Computed values

Q: What does r2SCAN + SOC give for valence-band holes in rhombohedral Sr6P3N (space group R-3) (remark: The undoped crystal's own electrons and holes change the coefficient by 10 μV/K or more up to 10¹⁸ per cm³ at 900 K, and the second set's often at heavier doping and lower temperature too. Those values hang on the gap, and on giving electrons and holes the same relaxation time. r2SCAN usually makes a gap too narrow; The holes are so heavy that they may hop rather than move in bands, which the calculation assumes)?
A: The Seebeck coefficient (1e+18 cm⁻³ doping, 300 K) is 686 μV K⁻¹, the Seebeck coefficient (1e+19 cm⁻³ doping, 300 K) is 488 μV K⁻¹, the Seebeck coefficient (1e+20 cm⁻³ doping, 300 K) is 289 μV K⁻¹ and the Seebeck coefficient (1e+21 cm⁻³ doping, 300 K) is 80 μV K⁻¹.

Q: What does r2SCAN + SOC give for electrons in Li3Ba2NbN4 (space group C2/c)?
A: The Seebeck coefficient (1e+18 cm⁻³ doping, 300 K) is -680 μV K⁻¹, the Seebeck coefficient (1e+19 cm⁻³ doping, 300 K) is -481 μV K⁻¹, the Seebeck coefficient (1e+20 cm⁻³ doping, 300 K) is -285 μV K⁻¹ and the Seebeck coefficient (1e+21 cm⁻³ doping, 300 K) is -105 μV K⁻¹.